According to r2SCAN, CaAl2C2 (P-3m1) has a total magnetic moment of 0.00 μB per formula unit. At the r2SCAN level, Ni2TiVO6 (R3) (remark: another spin order may be lower) shows a total magnetic moment of 5.0 μB per formula unit. According to r2SCAN, WRu (Pm-3m) (remark: doubtful; another spin order may be lower) has a total magnetic moment of 1.19 μB per formula unit. At the r2SCAN+rVV10 level, Bi2Br3Cl3 (P-31m) shows a total magnetic moment of 0.00 μB per formula unit. According to r2SCAN+rVV10, 2H-MoS2 (P63/mmc) has a total magnetic moment of 0.00 μB per formula unit. At the PBE level, TbOsB2 (Pnma) (remark: 4f moments left out) shows a total magnetic moment of 0.00 μB per formula unit. At the r2SCAN level, PdO2 (P42/mnm) (remark: the magnetic order is undecided) shows a total magnetic moment of 0.14 μB per formula unit. At the r2SCAN level, NaP (P212121) shows a total magnetic moment of 0.00 μB per formula unit.